{"formula": "Al2 Ca1 Li1", "sg": "R-3m", "xc": "linear response in PBEsol", "electron-phonon coupling λ": 0.39}